First-principles data

YGe₂ (space group I4₁/amd, tetragonal) by DFT-r2SCAN → density 5.99 g/cm³, energy above competing phases 121 meV/atom, cohesive energy 4.53 eV/atom, states at Fermi level 0.34 per eV per atom
BaIr₄B₄ (space group I4/m, tetragonal), nonmagnetic calculation by DFT-r2SCAN → density 12.95 g/cm³, cohesive energy 6.55 eV/atom, states at Fermi level 0.389 per eV per atom
Li₅Si (space group P6/mmm, hexagonal) by DFT-HSE06 → density 1.13 g/cm³
MnSiN2 (space group Pna21) by DFT-r2SCAN → density 4.31 g/cm³, energy above competing phases -48 meV/atom, cohesive energy 5.41 eV/atom; vs measured: density = 4.22 g/cm³ (β-NaFeO2 type, directly measured, not X-ray)
PtSnS (space group Pmn2₁, orthorhombic) by DFT-PBE → density 9.29 g/cm³, states at Fermi level 0.05 per eV per atom; vs measured: PtSnS (orthorhombic): density = 10.06 g/cm³ (X-ray density)
BaRhIrAs₂ (space group I4̄m2, tetragonal) by DFT-r2SCAN → density 9.02 g/cm³, energy above competing phases -8 meV/atom, cohesive energy 4.92 eV/atom, states at Fermi level 0.53 per eV per atom
CsSrAs (space group P4/nmm) by DFT-r2SCAN → density 3.94 g/cm³, energy above competing phases -73 meV/atom, cohesive energy 2.79 eV/atom
Li₁₂In₄AsP₇ (space group C2, monoclinic) by DFT-r2SCAN → density 3.16 g/cm³, energy above competing phases 0 meV/atom
Sr(NH₂)₂ (space group I4₁/amd, tetragonal) by DFT-r2SCAN → density 2.41 g/cm³, energy above competing phases -99 meV/atom, cohesive energy 3.60 eV/atom; vs measured: density = 2.45 g/cm³ (anatase type, pycnometry)
Ta₂VO₆ (space group P4₂/mnm, tetragonal) by r2SCAN+U → density 8.09 g/cm³, energy above competing phases -60 meV/atom
LaFeRhO₆ (space group P2₁/m, monoclinic) by r2SCAN+U → density 5.65 g/cm³, energy above competing phases 154 meV/atom
AgCuBr₂ (space group P4̄m2, tetragonal) by r2SCAN+rVV10 → density 5.39 g/cm³, cohesive energy 2.89 eV/atom
TiNbMn₂Co₄ (space group R3̄m, rhombohedral) by DFT-r2SCAN → density 7.82 g/cm³, cohesive energy 4.86 eV/atom, states at Fermi level 0.40 per eV per atom
BaPtCd (space group Pnma, orthorhombic) by DFT-r2SCAN → density 9.28 g/cm³, energy above competing phases -11 meV/atom, cohesive energy 3.64 eV/atom, states at Fermi level 0.32 per eV per atom
Nb3Si2 (space group P4/mbm) by DFT-r2SCAN → density 7.01 g/cm³, energy above competing phases 16 meV/atom, cohesive energy 6.43 eV/atom, states at Fermi level 0.66 per eV per atom
SrMgGe (space group P4/nmm, tetragonal) by r2SCAN+rVV10 → density 3.95 g/cm³, cohesive energy 3.26 eV/atom, states at Fermi level 0.023 per eV per atom
La₂O₂ICl (space group P4mm, tetragonal) by DFT-r2SCAN → density 5.62 g/cm³, energy above competing phases 23 meV/atom, cohesive energy 5.95 eV/atom
Cs2RuH5 (space group C2/m) by DFT-r2SCAN → density 4.06 g/cm³, energy above competing phases -59 meV/atom, cohesive energy 2.63 eV/atom
Pt5B4 (space group Cmcm) by DFT-PBE → density 13.26 g/cm³, energy above competing phases 84 meV/atom, cohesive energy 5.98 eV/atom, states at Fermi level 0.20 per eV per atom
TiVFe2Co4 (space group P4/mmm) by DFT-r2SCAN → density 7.71 g/cm³, energy above competing phases 19 meV/atom, cohesive energy 4.93 eV/atom, states at Fermi level 0.49 per eV per atom
MgMn₂B₂ (space group Cmmm, orthorhombic) by DFT-PBEsol → density 5.35 g/cm³, states at Fermi level 0.59 per eV per atom
Fe3CoSi4 (space group R3), no spin by DFT-r2SCAN → density 6.60 g/cm³, cohesive energy 4.97 eV/atom, states at Fermi level 0.979 per eV per atom
UBC (space group Pnma) by DFT-r2SCAN → density 11.81 g/cm³, energy above competing phases 21 meV/atom, cohesive energy 6.92 eV/atom, states at Fermi level 0.67 per eV per atom
Zr₃AlH (space group Pm3̄m, cubic) by DFT-r2SCAN → density 5.85 g/cm³, energy above competing phases 17 meV/atom, cohesive energy 5.02 eV/atom, states at Fermi level 0.63 per eV per atom
KInAt₄ (space group I4̄2m, tetragonal) by DFT-r2SCAN → density 5.23 g/cm³, energy above competing phases -27 meV/atom
C (space group Fd3̄m, cubic), +0.8% equibiaxial strain in (001) by DFT-PBEsol → density 3.498 g/cm³, mean distance to the nearest neighbour 1.547 Å, shortest distance from C to its first shell of neighbours 1.547 Å, longest distance from C to its first shell of neighbours 1.547 Å, strain normal to the (001) plane -0.211 %; vs measured: unstrained C (cubic, Fd-3m): density = 3.51 g/cm³
KMnF₅ (space group Immm, orthorhombic) by r2SCAN+U → density 3.08 g/cm³, energy above competing phases 82 meV/atom
AcRu₃Si₂ (space group P6/mmm, hexagonal) by DFT-r2SCAN → density 9.47 g/cm³, energy above competing phases 95 meV/atom, cohesive energy 5.94 eV/atom, states at Fermi level 0.25 per eV per atom
NaSm(CO₃)₂ (space group R3̄, rhombohedral) by DFT-r2SCAN → density 3.94 g/cm³, energy above competing phases 42 meV/atom
LiBaGdTe₃ (space group Cmcm, orthorhombic) by DFT-PBE → density 5.71 g/cm³, energy above competing phases -19 meV/atom, cohesive energy 3.91 eV/atom
MnTi₂N₂ (space group P4/nmm, tetragonal) by DFT-r2SCAN → density 5.76 g/cm³, cohesive energy 5.94 eV/atom, states at Fermi level 0.469 per eV per atom
MnPt₃Ge (space group P4/nmm, tetragonal) by DFT-PBE → density 14.67 g/cm³, energy above competing phases 15 meV/atom, cohesive energy 5.26 eV/atom, states at Fermi level 0.36 per eV per atom